DFT results

MgMnSiO4 in Pnma by r2SCAN+U -> bulk modulus K 129 GPa
TbCo3B2 in P6/mmm, (0001)-oriented surface, outermost layer a half layer of Co, subsurface TbB2 by r²SCAN -> electron work function 3.94 eV
CrVN in P4/nmm, double counting: following, bands: pbesol, kelvin: 600 by PBEsol+DMFT at 600 K -> minimum of the magnetic-ion character at the VBM and at the CBM (DMFT, 0 if gapless or if the gap is set by a wide band) 0.00 %
CoI3 in R-3, isolated sheet, 1-layer by rVV10 -> cleaving energy 0.33 J/m^2
α-ZnCl2 by r2SCAN+rVV10 -> VB1–VB2 splitting 0.00 eV
PrCuSn in P63/mmc by HSE06 -> undoped electrical conductivity over relaxation time along the a axis at 300 K 200 ×10¹⁸ per Ω m s, undoped electrical conductivity over relaxation time along the a axis at 600 K 200 ×10¹⁸ per Ω m s, undoped electrical conductivity over relaxation time along the a axis at 900 K 200 ×10¹⁸ per Ω m s, σ_cc/τ at zero doping and T = 300 K 76 ×10¹⁸ per Ω m s, σ_cc/τ at zero doping and T = 600 K 77 ×10¹⁸ per Ω m s, σ_cc/τ at zero doping and T = 900 K 82 ×10¹⁸ per Ω m s
SrBi6V4O20 in P-1 by r²SCAN -> bulk modulus K 50 GPa
Na3NbO4 in C2/m by r2SCAN shifted to the HSE06 gap -> direct optical absorption onset E_onset at 1 μm⁻¹ 5.71 eV, computed blueshift of the absorption onset from the bandgap 0.09 eV, direct optical absorption onset E_onset at 10 μm⁻¹ 5.82 eV, direct contribution to the absorption coefficient at 589 nm 0.00 per μm, theoretical maximum power conversion efficiency of a 0.5 μm thick solar cell from direct absorption 0.0 %
Ni5AuGa4 in P4/mmm by r²SCAN -> shortest Ni–Ga bond length 2.43 Å, shortest Ni–Au bond length 2.70 Å
Sr3Pd3Zn2 in Cmcm by r²SCAN -> ε′(633 nm) -5.9, ε_2 at 633 nm 14
La3SnO6 in Cmc21 by r2SCAN + spin-orbit coupling (remark: The undoped crystal's own electrons and holes change the coefficient by 10 μV/K or more up to 10²⁰ per cm³ at 300 K, up to 10²⁰ at 600 K and up to 10²¹ at 900 K, and the second set's often at heavier doping and lower temperature too. Those values, of which some even have their sign reversed, hang on the overlap, and on giving electrons and holes the same relaxation time. r2SCAN can close a real gap. HSE06 gives these bands no gap) -> σ_cc/τ at zero doping and T = 300 K 88 ×10¹⁸ per Ω m s, σ_cc/τ at zero doping and T = 600 K 98 ×10¹⁸ per Ω m s, σ_cc/τ at zero doping and T = 900 K 100 ×10¹⁸ per Ω m s
AgCuFe2O4 in P-6m2 by r2SCAN+U -> mean onsite force constant of the silver atoms 135 N/m, mean onsite force constant of the copper atoms 170 N/m, mean onsite force constant of the iron atoms 225 N/m, mean onsite force constant of the oxygen atoms 204 N/m